First-principles data

At the PBEsol level, VNb2B6 (space group R-3m) shows a conventional cell volume (hexagonal axes, Z = 3) of 234.5 Å³.
At the r2SCAN+rVV10 level, Na2W2O7 (space group P-1) shows a conventional cell volume of 287.3 Å³, a number of formula units Z of 2 and a volume per atom of 13.06 Å³.
At the BEEF-vdW level, PtPd7Zr4Mg4 (space group Cm) shows a unit cell volume of 592.2 Å³, a number of atoms in the cell of 32 and a volume per atom of 18.51 Å³.
According to PBEsol, CuLaSi3 (space group I4mm) has a unit cell volume (10 atoms) of 172.8 Å³ and a volume per atom of 17.28 Å³.
At the r2SCAN level, L12 Au3Li shows a volume of the unit cell (4 atoms) of 65.16 Å³.
According to r2SCAN, Sc2MnC2 (space group C2/m) has a cell volume (20 atoms) of 263.3 Å³ and a volume per atom of 13.17 Å³.
At the r2SCAN level, CuIrGe (space group Fdd2) shows a cell volume V (Z = 8) of 323.0 Å³ and a volume per atom of 13.46 Å³.
According to r2SCAN, Al4SnSiSe2 (space group I-4) has a cell volume (16 atoms) of 400.9 Å³.
At the r2SCAN+rVV10 level, gamma-CuBr (space group F-43m) shows a conventional cell volume (Z = 4) of 177.2 Å³ and a volume per atom of 22.15 Å³.
At the MACE-MPA-0 (machine-learned potential) level, SrGeO2 (space group Pmmn) (remark: doubtful: it relaxed to a cell whose proportions differ from the given one's by over 8%) shows a unit cell volume (Z = 2) of 171.3 Å³.
At the vdW-DF-cx+U level, Zn2CuBS4 (space group I-4) shows a volume of the conventional unit cell of 259.9 Å³ and a number of formula units Z of 2.
According to MS0, CuAgBaSb2 (space group P4/nmm) has a conventional cell volume (Z = 2) of 245.4 Å³.